DFT results

Ba3ZrSnPbO9 (#156) / DFT (PBEsol) (remark: doubtful) / hole mass (harmonic mean over directions): 1.135 m_e
ordered Ba0.25Ca0.75O (#65) / vdW-DF2 / hole mass (harmonic mean over directions): 0.979 m_e
CsNaMg2As2 (#99) / DFT (r2SCAN) / hole mass (harmonic mean over directions): 0.637 m_e
KMgCuSe2 (#13) / r²SCAN+SOC / hole mass (harmonic mean over directions): 1.295 m_e
MgCd3TeS2Se (#6) / DFT (PBEsol) / hole mass (harmonic mean over directions): 0.362 m_e / shear modulus (Hill average): 15.00 GPa / Young's modulus (Hill average): 41.01 GPa / highest zone-centre vibration of the computed cell: 353.6 cm⁻¹ / energy of mixing from MgCd3S3Se and MgCd3Te3Se in the Pm structure: 22.19 meV/atom / Poisson's ratio (Hill average): 0.367
Ga6N5As (#157) / GAM / hole mass (harmonic mean over directions): 0.305 m_e
Na5InO4 (#10) / DFT (PBEsol) / hole mass (harmonic mean over directions): 3.498 m_e / shear modulus (Hill average): 26.27 GPa / Young's modulus (Hill average): 68.52 GPa / Poisson's ratio (Hill average): 0.304 / longitudinal speed of sound in a polycrystal: 4.999 km/s
In3Sc2N5 (C2/m), +3% uniaxial strain along [001] / DFT (LDA) / hole mass (harmonic mean over directions): 0.454 m_e